LuMoO4 (No. 15) by r2SCAN+U -> unit cell volume (Z = 4) 281.8 Å³
Zr6IrGa2 (No. 189) by DFT (r2SCAN) -> unit cell volume 184.5 Å³, number of atoms in the cell 9
HfAgCu4 (No. 216) by DFT (r2SCAN) -> unit cell volume (Z = 4) 328.9 Å³, volume per atom 13.70 Å³
Ag7Al (No. 2) by DFT (r2SCAN) -> unit cell volume 135.9 Å³, number of atoms in the cell 8
CrCo4 (No. 87) by MEAM (force field) -> unit cell volume 111.2 Å³, number of formula units Z 2
YGaCu2O2Se2 (No. 99) by DFT (r2SCAN) -> unit cell volume 125.1 Å³, number of formula units Z 1
Ag2CdS2 (P21/c) by vdW-DF -> unit cell volume (Z = 2) 227.1 Å³
Hf4ZnC3 (No. 194) by MACE-MPA-0 (machine-learned potential) -> unit cell volume 232.2 Å³, number of formula units Z 2
Mg10GeTe12 (P3) by r2SCAN+rVV10 -> unit cell volume (23 atoms) 775.3 Å³
CdIn2SiO6 (No. 146) by DFT (r2SCAN) -> unit cell volume (hexagonal axes) 343.3 Å³, number of formula units Z 3
BaHgSe2 (No. 26) by PBE0 -> unit cell volume (16 atoms) 509.3 Å³
SnSiO4 (No. 5) by DFT-PBE -> unit cell volume 467.2 Å³, number of formula units Z 4